Crystal & Space group & Method & Remark & Result \\
\hline
Y2CuTiS5 & Cmc21 & DFT-r2SCAN & - & elastic modulus c44 45.0 GPa; elastic modulus c55 52.9 GPa; elastic modulus c66 40.1 GPa \\
Al2 As4 Ba2 La1 & #12 & r2SCAN+rVV10 & - & elastic modulus c46 -1.8 GPa \\
Co5 Ga3 & #65 & DFT-r2SCAN & - & elastic modulus c11 263 GPa; elastic modulus c12 155 GPa; elastic modulus c13 159 GPa; elastic modulus c22 335 GPa; elastic modulus c23 79.9 GPa; elastic modulus c33 345 GPa \\
Bi2 S4 Sr3 Te2 & #166 & r2SCAN+rVV10 & - & elastic modulus c11 85.4 GPa; elastic modulus c12 22.8 GPa; elastic modulus c13 22.7 GPa; elastic modulus c33 47.1 GPa; elastic modulus c44 22.4 GPa; elastic modulus c14 -9.2 GPa \\
F1 H3 K1 O3 P1 & #14 & DFT-r2SCAN & - & elastic modulus c11 33.7 GPa; elastic modulus c12 8.8 GPa; elastic modulus c13 12.8 GPa; elastic modulus c22 19.3 GPa; elastic modulus c23 13.7 GPa; elastic modulus c33 21.7 GPa \\
Ga2 La1 Ni4 Sr2 & #12 & DFT-r2SCAN & - & elastic modulus c11 80.4 GPa; elastic modulus c12 34.3 GPa; elastic modulus c13 38.5 GPa; elastic modulus c22 125 GPa; elastic modulus c23 38.2 GPa; elastic modulus c33 64.8 GPa \\
Fe1 La1 Ni1 P2 & #119 & DFT-r2SCAN & - & elastic modulus c11 224 GPa; elastic modulus c12 48.0 GPa; elastic modulus c13 81.6 GPa; elastic modulus c33 120 GPa; elastic modulus c44 57.6 GPa; elastic modulus c66 61.8 GPa \\
cobaltite (cobalt arsenide sulfide) & - & DFT-r2SCAN & - & elastic modulus c44 103 GPa; elastic modulus c55 101 GPa; elastic modulus c66 104 GPa \\
Ca3AgSi3 & C2/m & DFT-r2SCAN & - & elastic modulus c44 46.5 GPa; elastic modulus c55 41.9 GPa; elastic modulus c66 42.2 GPa; elastic modulus c15 4.0 GPa; elastic modulus c25 5.0 GPa; elastic modulus c35 8.5 GPa \\
Ag1 Cu3 Sc2 & #99 & DFT-r2SCAN & - & elastic modulus c11 135 GPa; elastic modulus c12 96.9 GPa; elastic modulus c13 83.8 GPa; elastic modulus c33 175 GPa; elastic modulus c44 46.2 GPa; elastic modulus c66 92.2 GPa \\
strontium metagermanate (SrGeO₃) & #15 & DFT-r2SCAN & - & elastic modulus c11 146 GPa; elastic modulus c12 67.4 GPa; elastic modulus c13 53.9 GPa; elastic modulus c22 110 GPa; elastic modulus c23 59.9 GPa; elastic modulus c33 157 GPa \\
Fe7 Mn1 O32 P8 & #6 & r2SCAN+U & - & elastic modulus c44 55.0 GPa; elastic modulus c55 48.7 GPa; elastic modulus c66 36.1 GPa; elastic modulus c15 -0.4 GPa; elastic modulus c25 -1.4 GPa; elastic modulus c35 0.1 GPa \\
B2 Ir1 Pd3 & #12 & DFT-r2SCAN & - & elastic modulus c46 -29.6 GPa \\
Ca3 Mg2 Sn4 & #12 & DFT-r2SCAN & - & elastic modulus c44 20.8 GPa; elastic modulus c55 25.2 GPa; elastic modulus c66 35.7 GPa; elastic modulus c15 2.5 GPa; elastic modulus c25 -4.6 GPa; elastic modulus c35 -1.5 GPa \\
F6 Mg1 Rh1 & #149 & r2SCAN and HSE06 & - & elastic modulus c11 103 GPa; elastic modulus c12 44.9 GPa; elastic modulus c13 53.7 GPa; elastic modulus c33 129 GPa; elastic modulus c44 55.4 GPa; elastic modulus c15 5.9 GPa \\
MgCu4Sn-type YMgNi₄ & - & DFT-r2SCAN & - & elastic modulus c11 203 GPa; elastic modulus c12 99.8 GPa; elastic modulus c44 71.7 GPa \\
Ir1 Pt3 Rh4 & #12 & DFT-r2SCAN & - & elastic modulus c46 1.8 GPa \\
Nb2SeS3 & P3m1 & r2SCAN+rVV10 & - & elastic modulus c11 178 GPa; elastic modulus c12 64.2 GPa; elastic modulus c13 10.4 GPa; elastic modulus c33 45.9 GPa; elastic modulus c44 13.2 GPa; elastic modulus c14 -0.3 GPa \\
Ni1 O8 P2 V1 & #11 & r2SCAN+U & - & elastic modulus c46 1.5 GPa \\
C₆H₆I₂N₂O & #2 & r2SCAN+rVV10 & - & elastic modulus c11 15.6 GPa; elastic modulus c12 9.3 GPa; elastic modulus c13 8.9 GPa; elastic modulus c22 16.4 GPa; elastic modulus c23 16.7 GPa; elastic modulus c33 62.1 GPa \\
Hf1 Mn5 Ta4 & #123 & DFT-r2SCAN & - & elastic modulus c11 467 GPa; elastic modulus c12 120 GPa; elastic modulus c13 120 GPa; elastic modulus c33 457 GPa; elastic modulus c44 88.0 GPa; elastic modulus c66 90.5 GPa \\
C₉H₁₀ClNO₃ & #9 & r2SCAN+rVV10 & elastically unstable & elastic modulus c11 21.6 GPa; elastic modulus c12 13.7 GPa; elastic modulus c13 12.5 GPa; elastic modulus c22 23.7 GPa; elastic modulus c23 10.3 GPa; elastic modulus c33 31.1 GPa \\
Cu2 S2 Si1 Te2 Zn1 & #5 & DFT-r2SCAN & - & elastic modulus c44 43.0 GPa; elastic modulus c55 30.3 GPa; elastic modulus c66 45.2 GPa; elastic modulus c15 -13.0 GPa; elastic modulus c25 2.3 GPa; elastic modulus c35 10.7 GPa \\
F4 Mg1 Mn1 & #15 & r2SCAN+U & - & elastic modulus c46 -4.3 GPa \\